Calculated properties

With r²SCAN, we obtain for rhombohedral Mn2RuN (space group #160) a volume of the unit cell (hexagonal axes, 12 atoms) of 134.4 Å³. With MACE-MPA-0 (machine-learned potential), we obtain for orthorhombic TiWAl2Co2 (space group #44) a volume of the unit cell of 159.8 Å³, a number of formula units Z of 2 and a volume per atom of 13.32 Å³. With DFT-LDA, we obtain for orthorhombic InGa3As4 (space group #25) a volume of the unit cell of 187.8 Å³ and a number of formula units Z of 1. Calculations on orthorhombic CsLuTi2O6 (space group #38) with MACE-MPA-0 (machine-learned potential) yield a volume of the unit cell of 262.1 Å³ and a number of atoms in the cell of 20. Calculations on CsAgCdO2 (space group P2/c) with r²SCAN+rVV10 yield a volume of the unit cell (Z = 2) of 207.4 Å³ and a volume per atom of 20.74 Å³. Calculations on rhombohedral Li3Fe3PtO8 (space group #166) with r²SCAN (remark: not the ground state) yield a volume of the unit cell (hexagonal axes) of 445.6 Å³ and a number of atoms in the cell of 45. With r²SCAN+U, we obtain for cubic MgMo2O4 (space group #227) a volume of the unit cell of 677.6 Å³ and a number of formula units Z of 8. Calculations on double perovskite Ba2CaTeO6 with HSE yield a volume of the unit cell of 593.2 Å³, a number of formula units Z of 4 and a volume per atom of 14.83 Å³. Calculations on monoclinic BaSrTiTe4 (space group #11) with PET-OMat-S (machine-learned potential) yield a volume of the unit cell (Z = 2) of 528.7 Å³. Calculations on hexagonal Ce2Ni3Ru3B4 (space group #191) with r²SCAN yield a volume of the unit cell (12 atoms) of 147.8 Å³. Calculations on hexagonal Sc2HfZn6 (space group #191) with PET-OMAD-S (machine-learned potential) yield a volume of the unit cell (9 atoms) of 148.0 Å³ and a volume per atom of 16.45 Å³. With r²SCAN, we obtain for orthorhombic W15PtC16 (space group #42) a volume of the unit cell of 1338 Å³ and a number of atoms in the cell of 128. With r²SCAN, we obtain for monoclinic Li5V3O8 (space group #5) a volume of the unit cell of 271.7 Å³, a number of formula units Z of 2 and a volume per atom of 8.490 Å³. Calculations on triclinic Li12Al13O26 (space group #2) with r²SCAN yield a volume of the unit cell of 416.7 Å³, a number of atoms in the cell of 51 and a volume per atom of 8.170 Å³. Calculations on rhombohedral ordered Mg0.5Cd0.5S (space group #160) with GGA-PBE yield a volume of the unit cell (hexagonal axes, 24 atoms) of 589.3 Å³ and a volume per atom of 24.56 Å³. Calculations on rhombohedral Ca3HfTa3N8 (space group #166) with r²SCAN yield a volume of the unit cell (hexagonal axes, 45 atoms) of 578.2 Å³. Calculations on Sc2V2PtCu (space group P4/mmm) with GGA-PBEsol yield a volume of the unit cell of 95.74 Å³ and a number of formula units Z of 1. Calculations on tetragonal RbEuS4 (space group #125) with r²SCAN+rVV10 yield a volume of the unit cell (12 atoms) of 299.6 Å³. With r²SCAN, we obtain for orthorhombic Rh2Ga (space group #62) a volume of the unit cell (Z = 4) of 164.9 Å³. Calculations on monoclinic cupric bromide (space group #15) with rev-vdW-DF2 yield a volume of the unit cell of 690.2 Å³, a number of atoms in the cell of 24 and a volume per atom of 28.76 Å³. Calculations on tetragonal Ag4ZrSe4 (space group #121) with r²SCAN+rVV10 yield a volume of the unit cell of 459.7 Å³ and a number of formula units Z of 2. Calculations on tetragonal ordered Mg0.5Zn0.5O (space group #115) with r²SCAN+D3(BJ)-ATM yield a volume of the unit cell of 93.86 Å³ and a number of atoms in the cell of 8. With r²SCAN, we obtain for monoclinic La4RhIn (space group #15) a volume of the unit cell (24 atoms) of 747.6 Å³ and a volume per atom of 31.15 Å³. With r²SCAN+D4, we obtain for (SO2)(SOF2) (space group P1) a volume of the unit cell (7 atoms) of 122.3 Å³.